## Ba2H2S (P-3m1, No. 164)
r2SCAN+rVV10 results
unit-cell volume (5 atoms): 127.7 Å³

## HgCaO2 (R-3m, No. 166)
HSE results
cell volume V (hexagonal axes, 12 atoms): 209.6 Å³

## MoWTaN3 (Amm2, No. 38)
PET-MAD-S 1.6 (machine-learned potential) results
unit cell volume: 124.0 Å³
number of formula units Z: 2

## GaTiTaO6 (P42nm)
r²SCAN results
volume of the conventional unit cell: 192.2 Å³
number of formula units Z: 2

## ullmannite-type BiIrSe
r²SCAN results
unit cell volume: 255.4 Å³
number of formula units Z: 4

## PtTe5 (P2/m, No. 10)
r2SCAN+SOC results
unit cell volume: 181.8 Å³
number of atoms in the cell: 6
volume per atom: 30.29 Å³

## NiAg4Fe5 (Pmmm, No. 47)
EAM (force field) results
volume of the conventional unit cell: 143.7 Å³
number of formula units Z: 1

## In2CuCa (Cmcm, No. 63)
r²SCAN results
unit cell volume (Z = 4): 353.8 Å³

## CuBTeSe (Cc, No. 9)
SevenNet-l3i5 (machine-learned potential) results
unit cell volume: 311.1 Å³
number of atoms in the cell: 16

## Al4GaRhSc (P4/mmm, No. 123)
MS0 results
volume of the conventional unit cell (7 atoms): 118.1 Å³
volume per atom: 16.87 Å³

## Sn3Rh2IrMn3Ti3 (Imm2, No. 44)
GGA-PBEsol results
unit-cell volume: 348.1 Å³
number of formula units Z: 2

## AlWSi (Fdd2, No. 43)
r²SCAN results
unit cell volume: 340.1 Å³
number of atoms in the cell: 24

## Pd2Co2Zr7 (Imm2, No. 44)
r²SCAN results
unit cell volume: 429.7 Å³
number of formula units Z: 2

## Rh2MgSi (Fm-3m, No. 225)
r²SCAN results
conventional cell volume: 210.7 Å³
number of formula units Z: 4

## MoW2Si6 (C222, No. 21)
optB88-vdW results
conventional cell volume (18 atoms): 248.0 Å³

## L21 Rh2MnSb
GGA-PBEsol results
cell volume: 240.9 Å³
number of formula units Z: 4

## FeCd12Hg11O24 (C2/m, No. 12)
r²SCAN results
volume of the conventional unit cell (96 atoms): 1504 Å³

## Hg2MgS3 (Cmc21, No. 36)
HSE results
unit cell volume: 596.4 Å³
number of atoms in the cell: 24

## Ge2SeTe (R3m)
HSE results
unit-cell volume (hexagonal axes): 303.0 Å³
number of atoms in the cell: 12

## Mg2SnBi (Cmcm)
r2SCAN+rVV10 results
unit cell volume: 431.5 Å³
number of atoms in the cell: 16

## PtLi2H6 (Fm-3m, No. 225)
HSE results
unit cell volume (Z = 4): 295.7 Å³

## Au2HfAl (Fm-3m)
r2SCAN0 results
unit cell volume (Z = 4): 281.6 Å³

## Pd2P4S5O7 (P1, No. 1)
GGA-PBEsol results
unit cell volume (18 atoms): 291.9 Å³
volume per atom: 16.22 Å³

## Pu2CsCl7 (Cmmm, No. 65)
r2SCAN+U results
unit cell volume: 671.4 Å³
number of formula units Z: 2